First-principles data

[r²SCAN] intermetallic Sc3Ni2Ga (P4/mmm): optical reflectivity R at 450 nm = 42 %, optical reflectivity R at 550 nm = 43 %, optical reflectivity R at 633 nm = 44 %, optical reflectivity R at 650 nm = 44 %
[r²SCAN] Ti2Ni2Cu2GaAl (P-4m2): optical reflectivity R at 450 nm = 43 %, optical reflectivity R at 550 nm = 45 %, optical reflectivity R at 633 nm = 41 %, optical reflectivity R at 650 nm = 42 %
[r²SCAN] intermetallic MgPd (P4/mmm): optical reflectivity R at 450 nm = 52 %, optical reflectivity R at 550 nm = 63 %, optical reflectivity R at 633 nm = 69 %, optical reflectivity R at 650 nm = 71 %
[r²SCAN] CaNiIrGa2 (I-4m2): optical reflectivity R at 450 nm = 47 %, optical reflectivity R at 550 nm = 59 %, optical reflectivity R at 633 nm = 56 %, optical reflectivity R at 650 nm = 55 %